r2SCAN+U predicts that melilite-type Ca₂CoO₇Si₂ has a net moment of 0.00 μB/formula unit.
r2SCAN+rVV10 predicts that LaNi [Cmcm, orthorhombic] has a total magnetic moment of 0.00 μB per formula unit.
r2SCAN+rVV10 gives C₁₃H₂ [P1̄, triclinic] a net moment per formula unit of 0.00 μB.
LDA gives Co₆NiPt [P6̄m2, hexagonal] a net moment of 10.87 μB/formula unit.
r²SCAN predicts that AlDyPt₂ [P6₃/mmc, hexagonal] (remark: 4f moments left out) has a magnetic moment of 0.00 μB per formula unit.
r2SCAN+D4 predicts that AsSeZr [Immm, orthorhombic] has a magnetic moment per formula unit of 0.00 μB.
r²SCAN gives BiSc3Ti5O16 [C2/m] a magnetic moment per formula unit of 0.00 μB.
revTPSS gives Pt₄Si₃V [Pm, monoclinic] (remark: another spin order may be lower) a net magnetic moment of 1.91 μB/formula unit.